## ordered MgGe$_{0.5}$Si$_{0.5}$N$_2$ in Pmn2$_1$, V$_{Ge}$
r²SCAN with HSE06 band edges results
zero phonon line (hole capture at charge -2): 2.39 eV
relaxation energy (hole capture at charge -2): 0.51 eV
mean phonon energy (hole capture at charge -2): 76 meV
lower bound on the Huang Rhys factor (hole capture at charge -2): 6.7
classical barrier to nonradiative capture (hole capture at charge -2): 1.72 eV
emission peak if radiative (hole capture at charge -2): 1.88 eV